Calculated properties

| Crystal | Space group | Functional | Result |
|---|---|---|---|
| Cs23Ti12O35 | Cm | r²SCAN+U | unit cell volume (140 atoms) 3332 Å³ |
| Ca4NiPd3Zn2 | C2 | PET-OMat-S (machine-learned potential) | unit-cell volume (20 atoms) 424.6 Å³; volume per atom 21.23 Å³ |
| Mg2Pd5Pt4 | P-1 | DFT-r2SCAN | unit-cell volume 167.3 Å³; number of formula units Z 1 |
| HfNbRuZn | I4/mmm | r²SCAN+SOC | volume of the unit cell (Z = 4) 265.5 Å³ |
| NaAmP2S6 | P-1 | DFT-r2SCAN | unit cell volume (Z = 2) 471.6 Å³ |
| TiTe | P4/nmm | r²SCAN+D4 | conventional cell volume (4 atoms) 91.48 Å³ |
| K2SiF6 | P-3m1 | DFT-HSE06 | cell volume 126.0 Å³; number of formula units Z 1 |
| ZrTi5 | C2/c | DFT-r2SCAN | unit cell volume (24 atoms) 436.1 Å³ |
| B2PAs | P-4m2 | DFT-PBEsol | volume of the conventional unit cell (Z = 1) 50.24 Å³; volume per atom 12.56 Å³ |
| Rb2InGaAs2O | Cm | optB88-vdW | unit cell volume (Z = 2) 373.6 Å³ |
| Sc2Se3 | P21/m | DFT-r2SCAN | conventional cell volume 247.6 Å³; number of atoms in the cell 10 |
| InGa2N3 | P63/mcm | rev-vdW-DF2 | unit cell volume 206.4 Å³; number of formula units Z 2; volume per atom 17.20 Å³ |
| Al2S3 | Cc | HSE06+D3 | volume of the unit cell (Z = 4) 411.8 Å³ |
| cubic Laves phase MgZn2 | - | r²SCAN+SOC | volume of the conventional unit cell (24 atoms) 385.1 Å³; volume per atom 16.05 Å³ |
| Sr2BeP2 | Cmc21 | HSE12s | unit-cell volume (Z = 4) 492.8 Å³; volume per atom 24.64 Å³ |
| Ni2Cu3Al4In | Cm | MACE-MPA-0 (machine-learned potential) | conventional cell volume (20 atoms) 286.4 Å³ |